First-principles data

Calculations on CaCo4Ga8 (No. 139) with DFT-r2SCAN yield a partial DOS of Ca 3d states at E_F per eV and Ca atom of 0.14, a partial DOS of Co 3d states at E_F per eV and Co atom of 0.75, a partial DOS of Ga 4s states at E_F per eV and Ga atom of 0.015 and a partial DOS of Ga 4p states at E_F per eV and Ga atom of 0.17.
Calculations on ZrMoSi (No. 59) with DFT-r2SCAN yield a zirconium 4d occupation number per atom of 3.2, a normalized first moment of the occupied Zr 4d projected density of states about E_F of -2.22 eV, a molybdenum 4d occupation number per atom of 5.3, a normalized first moment of the occupied Mo 4d projected density of states about E_F of -2.97 eV, a silicon 3p occupation number per atom of 2.9 and a normalized first moment of the occupied Si 3p projected density of states about E_F of -3.46 eV.
With a dielectric-dependent hybrid+SOC, we obtain for a BiScO3/NaNb0.25Ta0.75O3 heterostructure, pseudomorphic on KTaO3(001) a valence band offset E_v(first layer) − E_v(second layer) of 0.808 eV, a calculated E_g(first layer) of 3.525 eV and a calculated E_g(second layer) of 3.666 eV.
Calculations on Sc2C (No. 164) with DFT-r2SCAN yield an interband imaginary permittivity ε″ at 0.5 eV of 27, an interband imaginary permittivity ε″ at 0.75 eV of 18, an interband imaginary permittivity ε″ at 1 eV of 16, an interband imaginary permittivity ε″ at 1.25 eV of 11, an interband imaginary permittivity ε″ at 1.5 eV of 11 and an interband imaginary permittivity ε″ at 2 eV of 8.3.
With DFT-HSE06, we obtain for V4GaGeC2 (No. 187) (remark: doubtful: it includes the strain energy of another functional's geometry) a formation energy of -0.61 eV/atom.
Calculations on PNO (No. 24) with DFT-HSE06 yield a calculated direct band gap of 7.211 eV, an orientationally averaged effective hole mass (harmonic average) of 2.052 m₀, a VRH shear modulus G of 59.00 GPa, a modulus of elasticity (Hill average) of 130.3 GPa, a ν_VRH of 0.104 and a v_L (polycrystal) of 7.077 km/s.
With r²SCAN+SOC, we obtain for AuAsS (No. 29) a valence-band spin splitting of 15 meV and a conduction-band spin splitting of 49 meV.
Calculations on cubic quadruple perovskite CaMn7O12 with r²SCAN+U (remark: without LO-TO splitting) yield a maximum zone-center phonon frequency (no LO-TO splitting) of 592 cm^-1.
With DFT-r2SCAN, we obtain for Ti3CAsN (No. 164) a ratio of absorption cross-section to particle volume for a small sphere suspended in water at wavelengths of 400 to 700 nm of 17 μm²/μm³ and a ratio of absorption cross-section to particle volume for a small sphere suspended in water at wavelengths of 700 to 1350 nm of 4.8 μm²/μm³.
Calculations on P4/nmm LaOCl(001) on Im-3m Fe(100) with r²SCAN+rVV10 (remark: an idealized interface; this method failed its lab check) yield a frozen-ion inverse interfacial capacitance of -0.5 m²/F and a ΔEOT (frozen ions) of -0.2 Å.
Calculations on cubic LaSe(100) covered by cubic TaN(100) with r²SCAN+rVV10 yield a separation work of 1.18 J/m², a shortest interfacial contact distance of 2.54 Å and a contact potential difference Φ(film) − Φ(substrate) of 0.842 eV.
With the learned potential PET-MAD, at its own relaxed structure and not DFT's, we obtain for AgAuO2 (P2/m) a MLIP-relaxed volume of 15.52 Å³/atom, a MLIP formation energy (MLIP-relaxed structures) of -0.150 eV/atom and a formation energy with respect to competing phases, with relaxations and energies from the same ML interatomic potential of 60 meV/atom.
With DFT-HSE06, we obtain for LaAgOSe (No. 129) a c13 of 47.06 GPa, a c33 of 86.37 GPa, a c44 of 31.35 GPa, a ν_VRH of 0.283, a v_L (polycrystal) of 4.115 km/s and an isotropic aggregate V_S of 2.264 km/s.
Calculations on NiAs-type TiAs with r²SCAN with the coupling to phonons yield a r2SCAN electronic specific heat coefficient γ, including any spin-orbit correction of 5.12 mJ/(mol K²).
Calculations on Ca2AsI (No. 166) with r²SCAN+SOC yield an electrical conductivity per relaxation time σ/τ of the undoped material at 900 K of 0.00023 ×10¹⁸ per Ω m s.
Calculations on LaPd2Sn2 (P4/nmm) with DFT-r2SCAN yield a density of 8.59 g/cm³.
Calculations on Ba2Cd(BO3)2 (C2/m) (at 600 K) with DFT-r2SCAN yield a 100 × F_cubic/F_harmonic at classical thermal displacements of 21, a four-phonon percentage of the total scattering rate of heat-carrying phonons of 18 and a Wigner coherence term as a percentage of total κ_L of 28.
Calculations on the (11-21) face of Nb2Fe3Al (No. 194) with DFT-r2SCAN yield a surface formation energy of 2.59 J/m².
With r²SCAN+rVV10, we obtain for MoSe3SBr (No. 2) a shortest Se–Se bond length of 2.31 Å, a first-neighbor distance r(Se–S) of 2.37 Å, a first-neighbor distance r(Mo–S) of 2.41 Å and a first-neighbor distance r(Se–Br) of 2.67 Å.
Calculations on LiZn2ScSe4 (I-42m) with DFT-PBEsol yield an incompressibility of 48 GPa.
With DFT (LDA), we obtain for NaLiGa2Se4 (No. 82) a formation energy of -0.84 eV/atom.
With DFT-r2SCAN, we obtain for In2SnSb2Te2 (No. 166) (no spin) a V/N of 31.1 Å³/atom.
With DFT-HSE06, we obtain for an As-for-Si substitution (AsSi) in glassy O66.67Si16.67Zr16.67 (remark: this method failed its lab check; a learned potential made the glass) a SD of the (+1/0) level above E_V over sites of 0.30 eV, a SD of the (0/-1) level above E_V over sites of 0.33 eV and a SD of the (+1/-1) level above E_V over sites of 0.26 eV.
Calculations on Ag2CdGeS4 (No. 33) (at 300 K) with DFT-r2SCAN yield a median mean free path (MFP) of heat-conducting phonons of 30 nm, a thermal-conductivity-weighted median phonon group velocity of 1.5 km/s and a median τ_ph (heat carriers) of 15 ps.